Calculated properties

| Crystal | Symmetry | Functional | Magnetic moment per atom [μB per atom] |
|---|---|---|---|
| EuPdZn | Pnma | r²SCAN | 2.4 |
| NiPS | P2_1/c, #14 | r²SCAN | 0.3 |
| C22H24N4NiO8 | P-1, #2 | r2SCAN+rVV10 | 0.0 |
| Tl4MnPu3O12 | Im-3m, #229 | r2SCAN+U | 0.6 |
| Sr2TiMoO6 | Fm-3m | r²SCAN | 0.0 |
| CeHICl | P63mc | r2SCAN+rVV10 | 0.2 |
| Ba2PuPoO6 | C2/m | r²SCAN | 0.4 |
| YbCuGe | P6_3/mmc, #194 | r²SCAN | 0.0 |